Simulation summary

| Compound | Space group | System | Theory | Remark | Result |
|---|---|---|---|---|---|
| stannite CuZn<sub>2</sub>InSe<sub>4</sub> | - | conduction electrons | HSE06 + SOC | - | Seebeck coefficient at 600 K (doping 1e+18 per cm³) -316 μV/K; Seebeck coefficient at 600 K (doping 1e+19 per cm³) -140 μV/K; Seebeck coefficient at 600 K (doping 1e+20 per cm³) -43 μV/K |
| delta-AuSn | - | - | HSE06 hybrid DFT | - | lowest optical phonon at the zone centre (negative if imaginary) 52.24 cm⁻¹ |
| Na<sub>4</sub>P<sub>2</sub>S<sub>6</sub> (sodium hexathiohypodiphosphate) | #12 | - | r2SCAN meta-GGA | - | energy of formation -1.01 eV/atom |
| titania-II | - | conduction electrons | r²SCAN + SOC | - | highest power factor over relaxation time (300 K) 33 ×10¹⁰ W/(m K² s); highest power factor over relaxation time (600 K) 46 ×10¹⁰ W/(m K² s); highest power factor over relaxation time (900 K) 50 ×10¹⁰ W/(m K² s) |
| monolayer PtSe2 on NbC(100) | - | - | r²SCAN+rVV10 with HSE06 band edges | this method failed a lab check: a barrier's change between two contacts, against spectra | electron barrier 0.549 eV; hole barrier 1.193 eV |
| Mo(SO<sub>4</sub>)<sub>2</sub> | #2 | - | r²SCAN+U+rVV10 shifted to the HSE06 gap | - | calculated onset above band gap 0.11 eV; onset of direct absorption at 10 per μm 2.12 eV; efficiency of an ideal solar cell 0.5 μm thick by direct absorption 14.8 % |
| B<sub>2</sub>AsP | #26 | - | PBEsol+D3(BJ) | - | hole mass (harmonic mean over directions) 0.326 m_e |
| F-43m CuCl(110)/F-43m GaP(110) | - | - | r²SCAN+rVV10 | - | work of separation 1.17 J/m²; shortest distance across 2.17 Å; interface dipole -0.178 eV |